Calculated properties

Tm3ScNi8Sn4 (Pmm2, orthorhombic) / r2SCAN / calculated density: 9.33 g/cm³ / energy above the lowest-energy combination of other phases: 10 meV per atom / Fermi-level density of states: 0.54 per eV per atom
Lu4B6O15 (R3, rhombohedral) / r2SCAN / calculated density: 4.78 g/cm³ / energy above the lowest-energy combination of other phases: 133 meV per atom / cohesive energy: 6.94 eV per atom
RbCdZrF7 (P2_1/m, monoclinic) / r2SCAN / calculated density: 4.82 g/cm³ / energy above the lowest-energy combination of other phases: 45 meV per atom / cohesive energy: 4.76 eV per atom
RbBiF6 (rubidium hexafluorobismuthate) (R-3, rhombohedral) / HSE06 / calculated minimum direct band gap: 5.43 eV
MoZr2C2N (P3m1, trigonal) / PET-OMAD-S (machine-learned potential) / lowest optical phonon frequency at Γ (imaginary shown as negative): 127.5 1/cm
Li3AlF6 (lithium hexafluoroaluminate) (R-3, rhombohedral) / r2SCAN / formation energy: -3.45 eV per atom [experiment: Li3AlF6 (rhomb): formation enthalpy = -3376.5 kJ/mol (298 K)]
Cs2PbI2Cl2 (I4/mmm, tetragonal) / PBE / calculated density: 4.10 g/cm³ / energy above the lowest-energy combination of other phases: -7 meV per atom / cohesive energy: 2.87 eV per atom
Tl2PtI4Cl2 (P42/mnm) / r2SCAN+rVV10 / calculated density: 6.62 g/cm³ / cohesive energy: 2.76 eV per atom
half-Heusler HfNiSi, 4 GPa / PBE / lowest optical phonon frequency at Γ (imaginary shown as negative): 245.3 1/cm
FrIF (R-3m, rhombohedral) / HSE06 / calculated minimum direct band gap: 3.25 eV
BaMg2Mo3O12 (P6_3/m, hexagonal) / r2SCAN+U / calculated energy gap: 4.61 eV
HfZr3N4 (P4/mmm, tetragonal) / PET-OMat-S (machine-learned potential) / single-crystal elastic constant C44: 100.0 GPa / Poisson's ratio (Voigt–Reuss–Hill average): 0.271 / polycrystalline P-wave velocity: 6.863 km s⁻¹ / S-wave velocity of the polycrystalline material: 3.849 km s⁻¹ / θ_D from the mean sound velocity: 556.8 K
LiFeSe2 (I-42d, tetragonal) / r2SCANh / energy gap at the r²SCANh level: 2.03 eV / offset of the lowest direct bandgap above the fundamental bandgap with the r2SCANh hybrid functional: 0.15 eV
sillimanite (Al2SiO5) (Pnma) / HSE06, of the electrons alone, at long wavelengths / refractive index anisotropy (Δn): 0.019 / refractive index n: 1.641 [experiment: size of the birefringence = 0.02 (sillimanite, at 589 nm, gamma minus alpha), refractive index = 1.666 (sillimanite, at 589 nm, mean of principal indices)]
AuSbTe (P-3m1, trigonal) / r2SCAN+rVV10 / modulus of rigidity: 30 GPa / Young's modulus: 78 GPa
Pd6ZnPb (P4/mmm, tetragonal), Ag_Pb center, 1 out of 4 / r2SCAN / length of lattice vector a: 5.704 Å / cell parameter along the c axis: 3.841 Å / ⟨d⟩ from the doped site to its 12 NNs: 2.821 Å / relative variation of the volume per atom: -1.207 %